DFT (r2SCAN) gives MoPt12Al3 [P4/mmm] a Bader partial charge averaged over Mo sites of 1.29 e, a Bader partial charge averaged over Pt sites of -0.64 e and a Bader partial charge averaged over Al sites of 2.13 e.